Computed values

Calculations on tetragonal RhCuMo2 (space group I4/mmm) with MACE-MPA-0 (machine-learned potential) yield a cell volume V of 115.3 Å³ and a number of formula units Z of 2.
Calculations on orthorhombic InGaAsSb (space group Pmm2) with DFT-PBEsol yield a cell volume V of 113.6 Å³ and a number of formula units Z of 1.
With DFT-PBEsol, we obtain for cubic ordered LiMg0.5Zn0.5 (space group F-43m) a cell volume V (16 atoms) of 270.2 Å³.
With DFT (r2SCAN), we obtain for cubic CuPd6Fe (space group Fm-3m) a cell volume V of 456.6 Å³ and a number of atoms in the cell of 32.
Calculations on cubic ZnMg3Se4 (space group Pm-3m) with HSEsol yield a cell volume V of 156.7 Å³ and a number of formula units Z of 1.
Calculations on trigonal BiSnPd2Au (space group P3m1) with DFT-PBEsol yield a cell volume V of 111.8 Å³ and a number of atoms in the cell of 5.
Calculations on trigonal SnBiLaO6 (space group P-31c) with DFT (r2SCAN) yield a cell volume V (Z = 2) of 270.0 Å³.
With DFT-PBE, we obtain for orthorhombic Pt3La4As2Te2 (space group Imm2) a cell volume V of 565.0 Å³, a number of formula units Z of 2 and a volume per atom of 25.68 Å³.
With GFN1-xTB (tight binding), we obtain for rhombohedral ordered GaP0.2As0.8 (space group R3m) a cell volume V (hexagonal axes) of 710.5 Å³ and a number of atoms in the cell of 30.
Calculations on Pd8Sn2B (space group Immm) with DFT (r2SCAN) yield a cell volume V of 335.5 Å³ and a number of atoms in the cell of 22.
Calculations on CoPb2TeO6 (space group Fm-3m) with DFT-PBEsol (remark: not the ground state) yield a cell volume V (40 atoms) of 499.9 Å³.
Calculations on orthorhombic Ge2Sn5C (space group Pmm2) with hybrid DFT (HSE06) yield a cell volume V of 211.7 Å³ and a number of formula units Z of 1.
Calculations on RuCoNiAl3 (space group P4mm) with rMS-RPBEl yield a cell volume V (Z = 1) of 73.91 Å³.
Calculations on hexagonal Ni3Co6U6B4 (space group P6/mmm) with DFT (r2SCAN) yield a cell volume V (19 atoms) of 246.0 Å³.
Calculations on orthorhombic PbCaGeO4 (space group Fdd2) with DFT (r2SCAN) yield a cell volume V (56 atoms) of 836.6 Å³.
With DFT (r2SCAN), we obtain for trigonal MoLa2O6 (space group P-3) a cell volume V of 113.8 Å³, a number of atoms in the cell of 9 and a volume per atom of 12.64 Å³.
With DFT-PBEsol, we obtain for hexagonal Au5Pu (space group P6/mmm) a cell volume V of 120.6 Å³, a number of atoms in the cell of 6 and a volume per atom of 20.09 Å³.
Calculations on Hf4CoIr3Sb4 (space group P-43m) with DFT-PBEsol yield a cell volume V (12 atoms) of 238.5 Å³.
Calculations on tetragonal HfCu2Tl2Te4 (space group P4_2/mcm) with r2SCAN+rVV10 yield a cell volume V (18 atoms) of 523.8 Å³.
With MACE-MPA-0 (machine-learned potential), we obtain for rhombohedral tetrairon mononitride (space group R-3m) a cell volume V (hexagonal axes, 15 atoms) of 158.9 Å³.
With DFT (LDA), we obtain for tetragonal PdCa2 (space group I4/mcm) a cell volume V (Z = 4) of 301.9 Å³.
With DFT (r2SCAN), we obtain for hexagonal GaMo3C2 (space group P-6m2) a cell volume V (Z = 1) of 72.66 Å³.
Calculations on tetragonal Bi2TaK3O9 (space group P4/mmm) with DFT-PBEsol yield a cell volume V of 210.9 Å³ and a number of atoms in the cell of 15.
With DFT-PBEsol, we obtain for tetragonal AgKO (space group I4/mmm) a cell volume V (Z = 8) of 518.9 Å³ and a volume per atom of 21.62 Å³.